When SnP2O6F2 (P-3) (at 300 K) is calculated with r²SCAN+rVV10, the lattice thermal conductivity is 4.7 W/(m K), the isotopically pure lattice thermal conductivity is 4.8 W/(m K), the lattice thermal conductivity in 100 nm grains is 3.3 W/(m K), the lattice thermal diffusivity is 2.3 mm²/s, the isochoric heat capacity is 2.05 MJ/(m³ K) and the heat capacity weighted anharmonic linewidth percent of frequency is 2.2.

We ran r²SCAN on Ba<sub>2</sub>CuP<sub>2</sub>O<sub>8</sub> (C2/m) (at 600 K) and found that its lattice thermal conductivity (a) is 1.6 W/(m K), its lattice thermal conductivity (b) is 1.9 W/(m K) and its lattice thermal conductivity (c) is 1.3 W/(m K).

When InAgSiS<sub>4</sub> (I-4) (at 300 K) is calculated with r²SCAN, the lattice thermal conductivity is 1.9 W/(m K), the isotopically pure lattice thermal conductivity is 1.9 W/(m K), the lattice thermal conductivity in 100 nm grains is 1.1 W/(m K), the lattice thermal diffusivity is 1.2 mm²/s, the isochoric heat capacity is 1.50 MJ/(m³ K) and the heat capacity weighted anharmonic linewidth percent of frequency is 2.8.

We ran r²SCAN+rVV10 on MgAsS<sub>3</sub> (C2/m) (at 300 K) and found that its lattice thermal conductivity is 6.9 W/(m K), its isotopically pure lattice thermal conductivity is 6.9 W/(m K), its lattice thermal conductivity in 100 nm grains is 4.1 W/(m K), its lattice thermal diffusivity is 4.1 mm²/s, its isochoric heat capacity is 1.69 MJ/(m³ K) and its heat capacity weighted anharmonic linewidth percent of frequency is 1.4.

When SrCo4O8 (C2/m) (at 300 K) is calculated with r²SCAN+U, the lattice thermal conductivity is 24 W/(m K), the isotopically pure lattice thermal conductivity is 24 W/(m K), the lattice thermal conductivity in 100 nm grains is 17 W/(m K), the lattice thermal diffusivity is 10 mm²/s, the isochoric heat capacity is 2.34 MJ/(m³ K) and the heat capacity weighted anharmonic linewidth percent of frequency is 0.63.

We ran r²SCAN+rVV10 on SnCu<sub>2</sub>BaSe<sub>4</sub> (Ama2) (at 300 K) and found that its lattice thermal conductivity (a) is 1.3 W/(m K), its lattice thermal conductivity (b) is 1.1 W/(m K) and its lattice thermal conductivity (c) is 1.5 W/(m K).

We ran r²SCAN on L11 CuPt (at 600 K) (remark: metallic, and in good metals electrons carry most of the heat; by r2SCAN, their part is 220 W/(m K) at 300 K; the lattice part leaves out scattering by electrons, so may be too high) and found that its lattice thermal conductivity (a) is 3.0 W/(m K), its lattice thermal conductivity (b) is 3.0 W/(m K) and its lattice thermal conductivity (c) is 2.2 W/(m K).

When Fe<sub>2</sub>SrBa<sub>2</sub>O<sub>6</sub> (I4/mmm) (at 300 K) is calculated with r²SCAN+U, the lattice thermal conductivity (a) is 6.4 W/(m K), the lattice thermal conductivity (b) is 6.4 W/(m K) and the lattice thermal conductivity (c) is 3.7 W/(m K).

We ran r²SCAN on Na<sub>2</sub>TeO<sub>3</sub> (P2<sub>1</sub>/c) (at 300 K) and found that its lattice thermal conductivity (a) is 1.8 W/(m K), its lattice thermal conductivity (b) is 1.8 W/(m K) and its lattice thermal conductivity (c) is 1.9 W/(m K).

We ran r²SCAN+U on WMn<sub>3</sub>O<sub>6</sub> (R-3) (at 300 K) and found that its lattice thermal conductivity (a) is 2.1 W/(m K), its lattice thermal conductivity (b) is 2.1 W/(m K) and its lattice thermal conductivity (c) is 1.8 W/(m K).

When Rh2Te2IBr (Cm) (at 300 K) is calculated with r²SCAN+rVV10, the lattice thermal conductivity is 6.5 W/(m K), the isotopically pure lattice thermal conductivity is 6.6 W/(m K), the lattice thermal conductivity in 100 nm grains is 4.3 W/(m K), the lattice thermal diffusivity is 4.4 mm²/s, the isochoric heat capacity is 1.50 MJ/(m³ K) and the heat capacity weighted anharmonic linewidth percent of frequency is 1.1.

When Zr2N2S (P-3m1) (at 300 K) is calculated with r²SCAN, the lattice thermal conductivity (a) is 19 W/(m K), the lattice thermal conductivity (b) is 19 W/(m K) and the lattice thermal conductivity (c) is 9.1 W/(m K).

We ran r²SCAN on Al<sub>5</sub>W (P6<sub>3</sub>22) (at 600 K) (remark: metallic, and in good metals electrons carry most of the heat; by r2SCAN, their part is 68 W/(m K) at 300 K; the lattice part leaves out scattering by electrons, so may be too high) and found that its lattice thermal conductivity (a) is 4.4 W/(m K), its lattice thermal conductivity (b) is 4.4 W/(m K) and its lattice thermal conductivity (c) is 5.7 W/(m K).

When SrCaZnSbAs (Cmc21) (at 300 K) is calculated with r²SCAN+rVV10, the lattice thermal conductivity (a) is 2.4 W/(m K), the lattice thermal conductivity (b) is 1.4 W/(m K) and the lattice thermal conductivity (c) is 1.9 W/(m K).

When Cd<sub>8</sub>Te<sub>7</sub>Se (F-43m) (at 300 K) is calculated with r²SCAN+rVV10, the lattice thermal conductivity is 3.7 W/(m K), the isotopically pure lattice thermal conductivity is 3.8 W/(m K), the lattice thermal conductivity in 100 nm grains is 1.9 W/(m K), the lattice thermal diffusivity is 3.1 mm²/s, the isochoric heat capacity is 1.19 MJ/(m³ K) and the heat capacity weighted anharmonic linewidth percent of frequency is 2.9.

We ran r²SCAN+rVV10 on FeMnS<sub>2</sub> (P-4m2) (at 300 K) and found that its lattice thermal conductivity (a) is 15 W/(m K), its lattice thermal conductivity (b) is 15 W/(m K) and its lattice thermal conductivity (c) is 2.5 W/(m K).

We ran r²SCAN on Sr<sub>3</sub>ScB<sub>3</sub>O<sub>9</sub> (R-3) (at 300 K) and found that its lattice thermal conductivity is 2.0 W/(m K), its isotopically pure lattice thermal conductivity is 2.0 W/(m K), its lattice thermal conductivity in 100 nm grains is 1.7 W/(m K), its lattice thermal diffusivity is 0.85 mm²/s, its isochoric heat capacity is 2.31 MJ/(m³ K) and its heat capacity weighted anharmonic linewidth percent of frequency is 2.6.

When Pt<sub>3</sub>PdAg<sub>2</sub>S<sub>8</sub> (P2/m) (at 300 K) is calculated with r²SCAN, the lattice thermal conductivity is 4.7 W/(m K), the isotopically pure lattice thermal conductivity is 4.7 W/(m K), the lattice thermal conductivity in 100 nm grains is 2.5 W/(m K), the lattice thermal diffusivity is 2.4 mm²/s, the isochoric heat capacity is 1.91 MJ/(m³ K) and the heat capacity weighted anharmonic linewidth percent of frequency is 1.1.

When Cu<sub>3</sub>Ca<sub>2</sub>O<sub>5</sub> (Cmmm) (at 300 K) is calculated with r²SCAN, the lattice thermal conductivity (a) is 8.5 W/(m K), the lattice thermal conductivity (b) is 6.3 W/(m K) and the lattice thermal conductivity (c) is 5.0 W/(m K).

When Ga<sub>2</sub>BaB<sub>2</sub>O<sub>7</sub> (Cmcm) (at 600 K) is calculated with r²SCAN, the lattice thermal conductivity (a) is 1.8 W/(m K), the lattice thermal conductivity (b) is 2.1 W/(m K) and the lattice thermal conductivity (c) is 2.4 W/(m K).

When YLiF<sub>4</sub> (I4<sub>1</sub>/a) (at 600 K) is calculated with r²SCAN, the lattice thermal conductivity is 2.9 W/(m K), the isotopically pure lattice thermal conductivity is 3.0 W/(m K), the lattice thermal conductivity in 100 nm grains is 2.5 W/(m K), the lattice thermal diffusivity is 0.89 mm²/s, the isochoric heat capacity is 3.32 MJ/(m³ K) and the heat capacity weighted anharmonic linewidth percent of frequency is 5.2.

We ran r²SCAN on AgYSe<sub>2</sub> (P2<sub>1</sub>2<sub>1</sub>2<sub>1</sub>) (at 300 K) and found that its lattice thermal conductivity (a) is 0.92 W/(m K), its lattice thermal conductivity (b) is 0.79 W/(m K) and its lattice thermal conductivity (c) is 0.94 W/(m K).

When In<sub>2</sub>MgCu<sub>2</sub>S<sub>5</sub> (Cm) (at 300 K) is calculated with r²SCAN, the lattice thermal conductivity (a) is 5.2 W/(m K), the lattice thermal conductivity (b) is 6.3 W/(m K) and the lattice thermal conductivity (c) is 5.2 W/(m K).

We ran r²SCAN+rVV10 on MnMgBaTe<sub>3</sub> (Cmcm) (at 300 K) and found that its lattice thermal conductivity is 1.1 W/(m K), its isotopically pure lattice thermal conductivity is 1.1 W/(m K), its lattice thermal conductivity in 100 nm grains is 0.88 W/(m K), its lattice thermal diffusivity is 0.84 mm²/s, its isochoric heat capacity is 1.30 MJ/(m³ K) and its heat capacity weighted anharmonic linewidth percent of frequency is 4.6.

When Na<sub>2</sub>KRbS<sub>2</sub> (P4mm) (at 300 K) is calculated with r²SCAN+rVV10, the lattice thermal conductivity (a) is 1.9 W/(m K), the lattice thermal conductivity (b) is 1.9 W/(m K) and the lattice thermal conductivity (c) is 1.3 W/(m K).

When V<sub>2</sub>Co<sub>2</sub>SrO<sub>8</sub> (I4<sub>1</sub>cd) (at 600 K) is calculated with r²SCAN+U, the lattice thermal conductivity (a) is 1.2 W/(m K), the lattice thermal conductivity (b) is 1.2 W/(m K) and the lattice thermal conductivity (c) is 1.4 W/(m K).

We ran r²SCAN on Pb<sub>2</sub>GeSe<sub>4</sub>O<sub>12</sub> (P2<sub>1</sub>/c) (at 600 K) and found that its lattice thermal conductivity is 0.98 W/(m K), its isotopically pure lattice thermal conductivity is 0.98 W/(m K), its lattice thermal conductivity in 100 nm grains is 0.90 W/(m K), its lattice thermal diffusivity is 0.38 mm²/s, its isochoric heat capacity is 2.60 MJ/(m³ K) and its heat capacity weighted anharmonic linewidth percent of frequency is 5.7.

We ran r²SCAN on InBiCa<sub>2</sub>O<sub>6</sub> (P2<sub>1</sub>/c) (at 300 K) and found that its lattice thermal conductivity is 2.8 W/(m K), its isotopically pure lattice thermal conductivity is 2.8 W/(m K), its lattice thermal conductivity in 100 nm grains is 2.1 W/(m K), its lattice thermal diffusivity is 1.1 mm²/s, its isochoric heat capacity is 2.56 MJ/(m³ K) and its heat capacity weighted anharmonic linewidth percent of frequency is 4.4.

We ran r²SCAN+rVV10 on CaSrSeS (R3m) (at 600 K) and found that its lattice thermal conductivity (a) is 3.5 W/(m K), its lattice thermal conductivity (b) is 3.5 W/(m K) and its lattice thermal conductivity (c) is 3.3 W/(m K).

We ran r²SCAN on Na5NpO6 (C2/m) (at 300 K) and found that its lattice thermal conductivity is 2.7 W/(m K), its isotopically pure lattice thermal conductivity is 2.7 W/(m K), its lattice thermal conductivity in 100 nm grains is 2.1 W/(m K), its lattice thermal diffusivity is 1.0 mm²/s, its isochoric heat capacity is 2.70 MJ/(m³ K) and its heat capacity weighted anharmonic linewidth percent of frequency is 5.6.

We ran r²SCAN+rVV10 on GeSeS (P21/c) (at 600 K) and found that its lattice thermal conductivity (a) is 0.57 W/(m K), its lattice thermal conductivity (b) is 1.1 W/(m K) and its lattice thermal conductivity (c) is 2.0 W/(m K).

We ran r²SCAN+rVV10 on CaSr<sub>2</sub>As<sub>2</sub> (Ibam) (at 300 K) and found that its lattice thermal conductivity is 1.6 W/(m K), its isotopically pure lattice thermal conductivity is 1.6 W/(m K), its lattice thermal conductivity in 100 nm grains is 1.3 W/(m K), its lattice thermal diffusivity is 1.3 mm²/s, its isochoric heat capacity is 1.26 MJ/(m³ K) and its heat capacity weighted anharmonic linewidth percent of frequency is 2.9.